Simulation summary

Q: What does HSE06 hybrid DFT give for ferroelectric LiNbO₃ (R3c, no. 161)?
A: The electronic permittivity is 4.53, the lowest optical vibration at Γ is 153 cm⁻¹ and the highest vibration at Γ, with the longitudinal shift is 915 cm⁻¹.
As measured, it has an electronic permittivity of 4.5 (single crystal, at 1060 nm, square of refractive index at 1.06 um).

Task: estimate the r2SCAN meta-GGA result for BaTeO3 (R3m).
Answer: electronic permittivity 4.47, lowest optical vibration at Γ 12 cm⁻¹, highest vibration at Γ, with the longitudinal shift 702 cm⁻¹ and mean frequency of the polar vibrations 84 cm⁻¹